crystal	symmetry	system	theory	remark	result	experiment
Hf4PdZn3	P4/mmm	-	r2SCAN meta-GGA	-	DOS at EF with SOC 0.53 per eV per atom	-
rhombohedral Sc2MnTiO6	No. 146	-	optB88-vdW+U	-	magnetization M 0.50 μ_B/atom	-
triclinic K2TlWBr8	No. 2	-	HSE06 hybrid DFT	-	calculated band gap 0.66 eV	-
rock-salt yttrium nitride	No. 225	-	self-consistent phonons (a learned potential corrected by r²SCAN, on DFT's structure as the potential relaxed it when warm)	-	dynamical stabilization temperature (SCPH, r2SCAN-corrected potential) 0.0 K; degree of anharmonicity σ at 600 K from SCPH with a machine-learned potential corrected to r2SCAN, neglecting zero-point vibrations 0.23; static ω of the softest cell-doubling phonon (T = 600 K, SCPH, r²SCAN-corrected ML potential) 132 1/cm; static SCPH frequency of the lowest zone-center optical mode at 600 K using an r2SCAN-corrected MLIP 225 1/cm; lowest optical phonon frequency at q = 0 in the static limit, if the mode is polar, at 600 K from SCPH with a machine-learned potential corrected to r2SCAN 225 1/cm; minimum static SCPH frequency in the supercell at 600 K with a machine-learned potential corrected to r2SCAN 82 1/cm	-
trigonal K2PdNiH6	No. 164	-	BLYP	doubtful: it includes the strain energy of another functional's geometry	ΔEf -0.20 eV per atom	-
orthorhombic RbMnPaS3	No. 63	-	r²SCAN+rVV10	-	average Rb Bader charge 0.83 e; average Mn Bader charge 0.90 e; average Pa Bader charge 2.06 e; average S Bader charge -1.26 e	-
monoclinic CaMnGe2O7	No. 5	-	r²SCAN+U	-	11 component of the elastic stiffness tensor in Voigt notation 250 GPa; 12 component of the elastic stiffness tensor in Voigt notation 75.0 GPa; 13 component of the elastic stiffness tensor in Voigt notation 112 GPa; 22 component of the elastic stiffness tensor in Voigt notation 159 GPa; 23 component of the elastic stiffness tensor in Voigt notation 111 GPa; 33 component of the elastic stiffness tensor in Voigt notation 244 GPa	-
orthorhombic OsOBrCl	No. 44	-	r²SCAN+rVV10	-	electric field gradient Vzz at O 2.84 ×10²¹ V/m²; EFG asymmetry parameter η at the O site 0.07; size of the O NMR quadrupolar coupling CQ 1.76 MHz; highest O NQR frequency 0.526 MHz; electric field gradient Vzz at Br -45.9 ×10²¹ V/m²; EFG asymmetry parameter η at the Br site 0.33	-
monoclinic Mg3Se2S	No. 9	-	r²SCAN+rVV10 and r²SCAN	-	46 component of the elastic stiffness tensor in Voigt notation -8.3 GPa	-
tetragonal ThCr2Ge2	No. 139	pressurized to 5 GPa	r2SCAN meta-GGA	-	magnetization M 0.00 μ_B/atom	-
parawollastonite (calcium metasilicate)	No. 14	-	HSE06 hybrid DFT	-	calculated smallest direct gap 6.73 eV; calculated band gap with SOC 6.71 eV	-
tetragonal NbCoSi	No. 129	-	HSE06 hybrid DFT	-	volume per atom 13.2 Å^3/atom	-
tetragonal Pd3Ni3GeSi5	No. 99	-	r²SCAN+rVV10	-	D(E) averaged from about 0.4 eV below to about 0.4 eV above EF 0.284 states/eV per atom	-
TiNbCr4	F-43m	-	r2SCAN meta-GGA	-	average Ti Bader charge 1.33 e; average Nb Bader charge 0.69 e; average Cr Bader charge -0.50 e	-
tetragonal indium phosphide (InP)	No. 136	(100) surface, 10.8 Å slab	DFT-LDA	-	E_vac − E_CBM 4.37 eV	InP (F-43m): surface electron affinity = 4.3 eV ((100) face, cleaned and annealed surface, UV photoemission)
orthorhombic BaZnSn2	No. 63	-	r2SCAN meta-GGA	-	absorptive part ε2 of the interband dielectric function averaged from 800 to 2500 nm 24	-
Ca3N4	P-1	no spin	r2SCAN meta-GGA	-	volume per atom 15.2 Å^3/atom	-
Fd-3m La2Zr2O7(110)/Pn-3m Cu2O(110)	-	-	r²SCAN+rVV10	-	ideal work of separation (W_sep) 1.19 J m⁻²; shortest interatomic distance across the interface 1.77 Å; interface dipole (ID) -1.29 eV	-
orthorhombic chlorotrifluoromethane (CClF3)	No. 36	-	r²SCAN+rVV10	-	elastic shear modulus 4.7 GPa; E-modulus 12.0 GPa; ν 0.28; density 2.28 g/cm3; bulk modulus 9.0 GPa; universal anisotropy factor AU 2.3	-
AlAs0.75P0.25/Al0.5Ga0.5As on GaAs(001)	-	-	HSE06 + SOC	-	barrier height for electrons going from AlAs0.75P0.25 to Al0.5Ga0.5As 0.394 eV; barrier height for holes going from AlAs0.75P0.25 to Al0.5Ga0.5As -0.379 eV; calculated energy gap of AlAs0.75P0.25 1.941 eV; calculated energy gap of Al0.5Ga0.5As 1.956 eV	-
CdZn4Te4Se	Imm2	Zn vacancy, site 4d at 0 0.4 0.03	r²SCAN+rVV10 with HSE06 band edges	further charges may be stable	number of unpaired electrons in the -1 charge state 1; number of unpaired electrons in the -2 charge state 0.00	-
trigonal ScIn3Al4N8	No. 156	In-site Ga (site 3 of 3), 1 out of 9	HSE06 hybrid DFT	doubtful: it includes the strain energy of another functional's geometry	energy of substitution -1.73 eV	-
hexagonal BiInO2	No. 194	-	HSE06 hybrid DFT	-	magnetization M 0.00 μ_B/atom	-
monoclinic C2H7NO3S	No. 14	-	r²SCAN+rVV10	-	bulk modulus 23 GPa	-
trigonal HfTi4VN6	No. 156	-	r2SCAN meta-GGA	-	a 3.021 Å; length of lattice vector c 14.72 Å; density 7.203 g/cm3; average nearest-neighbor distance ⟨dNN⟩ 2.122 Å	-
CoTh6Cl15	Im-3m	-	r²SCAN+rVV10	-	average Co Bader charge -2.46 e; average Th Bader charge 2.18 e; average Cl Bader charge -0.71 e	-
hexagonal SrCa2Al6	No. 191	-	r2SCAN meta-GGA	-	small-sphere absorption in water over the 400–700 nm range 19 μm²/μm³; small-sphere absorption in water over the 700–1350 nm range 5.1 μm²/μm³	-
monoclinic Zr2RuIn	No. 10	-	r2SCAN meta-GGA	-	plasma frequency ωp 3.35 eV; RMS Fermi velocity 3.59 ×10⁵ m/s; product of resistivity and mean free path 16.8 ×10⁻¹⁶ Ω m²; minimum plasma frequency 2.77 eV; largest principal plasma frequency 3.89 eV; ρλ product along the best axis 13.6 ×10⁻¹⁶ Ω m²	-
orthorhombic CaRhSn2	No. 63	neutral Sn vacancy, Sn-rich limit	r2SCAN meta-GGA	-	formation enthalpy 1.62 eV	-
tetragonal La2MgSb4	No. 115	-	r²SCAN+rVV10	-	real part of the dielectric function at 633 nm 8.7; imaginary part of the dielectric function at 633 nm 9.4	-
P63/mmc MoSe2(0001) on P42/m La2Pd2O5(100)	-	-	r²SCAN+rVV10	-	ideal work of separation (W_sep) 0.453 J m⁻²; shortest interatomic distance across the interface 2.89 Å; interface dipole (ID) 0.323 eV	-
tetragonal Rb2MoBr2F4	No. 139	-	r²SCAN+U+rVV10	-	volume per atom 25.3 Å^3/atom	-